Sr2NiZnN [P4/mmm] by vdW-DF3-opt2 => unit cell volume 103.6 Å³, number of formula units Z 1
trigonal Hg₅Pb₃S₇Se [#156] by r²SCAN => unit cell volume 475.5 Å³, number of atoms in the cell 16, volume per atom 29.72 Å³
orthorhombic Nb₂Ni₄O₉ [#60] by r²SCAN+U => volume of the unit cell (Z = 4) 636.0 Å³, volume per atom 10.60 Å³
CoIr2Te3I3 [P42/mmc] by r²SCAN => unit cell volume 1043 Å³, number of atoms in the cell 36
orthorhombic nickel disilicide [#58] by SevenNet-0 (machine-learned potential) (remark: doubtful: it relaxed to a cell whose proportions differ from the given one's by over 8%) => unit cell volume 84.54 Å³, number of atoms in the cell 6, volume per atom 14.09 Å³
monoclinic HfCaK₂Se₄ [#10] by GGA-PBEsol => conventional cell volume (8 atoms) 215.9 Å³
RuWN2 [R-3m] by PET-OMAD-S (machine-learned potential) => unit cell volume (hexagonal axes) 116.4 Å³, number of formula units Z 3
B2 AlPd by GGA-PBE => cell volume (Z = 1) 29.19 Å³, volume per atom 14.60 Å³
monoclinic AlMgSbTe [#8] by WC => unit cell volume 254.0 Å³, number of atoms in the cell 8
rock-salt yttrium monoantimonide by PET-OMat-S (machine-learned potential) => cell volume 239.2 Å³, number of formula units Z 4, volume per atom 29.90 Å³
trigonal MnLiGeF₇ [#143] by r²SCAN+rVV10 => cell volume V 333.9 Å³, number of atoms in the cell 30
monoclinic Ga₂Te₃Se₂ [#12] by LDA => volume of the unit cell (14 atoms) 373.5 Å³
rhombohedral Cd₂Ca₃As₂Se₂ [#166] by r²SCAN => volume of the conventional unit cell (hexagonal axes, 54 atoms) 1360 Å³
antiferrodistortive strontium titanium oxide by GGA-PBE => unit cell volume 246.1 Å³, number of formula units Z 4, volume per atom 12.30 Å³
orthorhombic CuCsO [#63] by WC => cell volume (12 atoms) 305.1 Å³, volume per atom 25.43 Å³
trigonal IrAl₂O₆ [#150] by r²SCAN+rVV10 => unit cell volume (Z = 3) 253.0 Å³, volume per atom 9.370 Å³